Simulation summary

Ag1 Sn1 (P6_3/mmc)
functional: r2SCAN
imaginary part of the interband dielectric function at 3 eV: 4.7
imaginary part of the interband dielectric function at 5 eV: 2.6

LaRuSiN (P4/nmm)
functional: r2SCAN
imaginary part of the interband dielectric function at 3 eV: 9.0
imaginary part of the interband dielectric function at 5 eV: 7.4

Mo1 Pt5 Zn4 (P4/mmm)
functional: r2SCAN
imaginary part of the interband dielectric function at 0.5 eV: 71
imaginary part of the interband dielectric function at 0.75 eV: 55
imaginary part of the interband dielectric function at 1 eV: 50
imaginary part of the interband dielectric function at 1.25 eV: 31
imaginary part of the interband dielectric function at 1.5 eV: 27
imaginary part of the interband dielectric function at 2 eV: 20

VMnAlC (P-3m1)
functional: r2SCAN
imaginary part of the interband dielectric function at 3 eV: 16
imaginary part of the interband dielectric function at 5 eV: 14

Ni2 Pt1 Si1 (Fmmm)
functional: r2SCAN
imaginary part of the interband dielectric function at 0.5 eV: 53
imaginary part of the interband dielectric function at 0.75 eV: 41
imaginary part of the interband dielectric function at 1 eV: 47
imaginary part of the interband dielectric function at 1.25 eV: 45
imaginary part of the interband dielectric function at 1.5 eV: 43
imaginary part of the interband dielectric function at 2 eV: 28

Fe3GaGe2 (P6/mmm)
functional: r2SCAN
imaginary part of the interband dielectric function at 3 eV: 15
imaginary part of the interband dielectric function at 5 eV: 11

Cu1 Pd4 Sn2 Y1 (R-3m)
functional: r2SCAN
imaginary part of the interband dielectric function at 3 eV: 8.6
imaginary part of the interband dielectric function at 5 eV: 6.8

Ba1 Bi3 (C2/m)
functional: r2SCAN+rVV10
imaginary part of the interband dielectric function at 3 eV: 13
imaginary part of the interband dielectric function at 5 eV: 6.4